First-principles data

According to HSE06 with spin-orbit coupling where it matters, at 300 K, Sr₅CaPb₂O₈ (I-42m) (carriers: holes) has a density-of-states mass of the holes in HSE06 of 0.28 mₑ.

At the HSE06 with spin-orbit coupling where it matters, at 300 K level, Cu2MgGeTe4 (I-42m) (carriers: holes) shows a density-of-states mass of the holes in HSE06 of 0.58 mₑ.

According to HSE06 with spin-orbit coupling where it matters, at 300 K, cubic ZnIn2S4 (Fd-3m) has a density-of-states mass of the holes in HSE06 of 9.44 mₑ.